With r²SCAN+U, we obtain for Ti2BeO4 (space group P21/c, No. 14) a net moment of 1.00 μB/formula unit.

With DFT-r2SCAN, we obtain for SnAu2Th2 (space group P4/mbm, No. 127) a net moment of 0.00 μB/formula unit.

Calculations on WVO5 (space group Pmn21, No. 31) with WC yield a net moment of 0.95 μB/formula unit.

With rVV10, we obtain for VHf2S3Se3 (space group R3, No. 146) (remark: another spin order may be lower) a net moment of 1.07 μB/formula unit.

Calculations on Th5NiN4 (space group R3m, No. 160) with DFT-r2SCAN yield a net moment of 0.00 μB/formula unit.

Calculations on HfTiRh2 (space group I4/mmm) with DFT-r2SCAN yield a net moment of 0.00 μB/formula unit.

With DFT-PBEsol, we obtain for Co6TiGe3Si3 (space group P6mm, No. 183) a net moment of 0.28 μB/formula unit.

Calculations on TcTiSb (space group F-43m, No. 216) with DFT-r2SCAN yield a net moment of 1.27 μB/formula unit.